First-principles data

Q: What does r2SCAN meta-GGA give for LaAl4 (I4/mmm, No. 139)?
A: The wavelength (dip in reflectance) is 520 nm and the reflectance (dip in reflectance) is 57 %.

Q: What does r²SCAN+U give for Li4MnSbO6 (C2, No. 5)?
A: The quadrupole coupling size (Sb) is 77.8 MHz and the highest NQR line (Sb) is 23.3 MHz.

Task: estimate the r²SCAN+U result for Na4NiPd3O8 (C2/m, No. 12).
Answer: electron density of states mass 0.72 m_e, effective density of conduction states at 300 K 1.5e+19 per cm³, distance to the next conduction band of its spin 0.15 eV, hole mass 3.0 m_e, hole density of states mass 5.2 m_e and effective density of valence states at 300 K 3e+20 per cm³

Task: estimate the r2SCAN meta-GGA result for K2SiH5F (I4mm, No. 107).
Answer: field gradient Vzz (K) -1.17 ×10²¹ V/m², field gradient's asymmetry (K) 0.35, quadrupole coupling size (K) 1.70 MHz, highest NQR line (K) 0.869 MHz, field gradient Vzz (Si) 3.36 ×10²¹ V/m² and field gradient's asymmetry (Si) 0.00

Q: What does HSE06 hybrid DFT give for a (110) slab of tetragonal SiS2 (S termination above Si, from the bulk band edges)?
A: The surface ionization energy is 8.10 eV.

Q: What does OFR2 give for Sn substituting for Ga in PdGa (P213) (1 in 16) (remark: doubtful: it includes the strain energy of another functional's geometry)?
A: The substitution energy is 0.42 eV.

Task: estimate the r2SCAN meta-GGA result for UH2Te (Pmmn).
Answer: cohesive energy 3.79 eV/atom, density 9.95 g/cm³ and formation energy with spin-orbit coupling -0.692 eV/atom

Task: estimate the DFT (PBEsol) result for Ga5ScN6 (Pmm2, No. 25) (in the Ga5AlN6 lattice).
Answer: computed band gap 2.29 eV

Q: What does r2SCAN meta-GGA give for Ir2SnP (P21/c)?
A: The elastic constant (C46) is 7.3 GPa.

Task: estimate the DFT (PBEsol) result for Ti2RuZn (P4/mmm, No. 123) (ε_[001] = +1%, uniaxial).
Answer: density of states within about 0.2 eV of the Fermi level 0.444 states/eV per atom, mean Fermi velocity 3.252 10⁵ m/s, energy relative to the unstrained cell 0.570 meV/atom and uniaxial stress, positive in tension 1.169 GPa

Task: estimate the HSE06 + SOC result for holes in layered LiCoO2 (R-3m).
Answer: Seebeck coefficient at 900 K (doping 1e+18 per cm³) 878 μV/K, Seebeck coefficient at 900 K (doping 1e+19 per cm³) 680 μV/K, Seebeck coefficient at 900 K (doping 1e+20 per cm³) 481 μV/K and Seebeck coefficient at 900 K (doping 1e+21 per cm³) 283 μV/K

Task: estimate the DFT (PBEsol) result for YPt2Zn (P4/mmm, No. 123).
Answer: bulk modulus 147 GPa